Calculated properties

r2SCAN meta-GGA run on Li2Ca7TlN2 in Cmmm, No. 65 finished: real part of the dielectric constant at a wavelength of 633 nm = 0.38, imaginary part of the dielectric function at 633 nm = 5.5
r2SCAN meta-GGA run on Zr5GeSb3 in P6_3/mcm, No. 193, (0001) face, terminated by half a layer of Zr2Ge over Zr3Sb3 finished: surface relaxation Δz of the outer Zr atoms (relative to the slab center, outward positive) = -0.21 angstrom, surface relaxation Δz of the outer Ge atoms (relative to the slab center, outward positive) = -0.13 angstrom